Computed values

[DFT (r2SCAN)] YScIrNi in No. 216: lattice parameter a = 6.592 Å, density = 8.923 g/cm3, mean NN distance = 2.854 Å, shortest interatomic distance = 2.854 Å
[rev-vdW-DF2] wurtzite AlN in P63mc: lattice parameter a = 3.121 Å, lattice constant c = 5.006 Å; vs observed: a = 3.11, c = 4.98 Å (wurtzite)